DFT results

## La$_{2}$RuCuSb$_{4}$ (P$\bar{4}$m2, tetragonal)
PBEsol results
magnetic moment per formula unit: 0.00 μB

## FeCoB$_{2}$ (I$\bar{4}$m2, tetragonal)
r2SCAN results
magnetic moment per formula unit: 1.80 μB

## VS$_{2}$ (vanadium(IV) sulfide) (Pa$\bar{3}$, cubic)
LDA results
remark: another spin order may be lower
magnetic moment per formula unit: 2.98 μB

## Tm2Rh3Ge5 (C2/c)
r2SCAN results
remark: 4f moments left out
magnetic moment per formula unit: 0.00 μB

## YCd$_{2}$Sc$_{3}$Te$_{8}$ (R$\bar{3}$m, rhombohedral)
r2SCAN+rVV10 results
magnetic moment per formula unit: 0.00 μB

## SrRh2GeSi (I4mm)
PBEsol results
magnetic moment per formula unit: 0.00 μB

## Na$_{2}$Ti$_{3}$Cl$_{8}$ (R$\bar{3}$m, rhombohedral)
r2SCANh results
magnetic moment per formula unit: 2.00 μB

## Li2S (P63/mmc)
HSE06+D3 results
magnetic moment per formula unit: 0.00 μB

## Zr$_{6}$C$_{5}$ (C2/m, monoclinic)
r2SCAN results
magnetic moment per formula unit: 0.00 μB

## Sr$_{2}$FeInO$_{5}$ (Ima2, orthorhombic)
BEEF-vdW results
magnetic moment per formula unit: 0.00 μB

## K2TcCl6 (Fm-3m)
r2SCAN+rVV10 results
magnetic moment per formula unit: 0.00 μB

## FeCo$_{2}$Ni (P4/mmm, tetragonal)
PBEsol results
magnetic moment per formula unit: 6.40 μB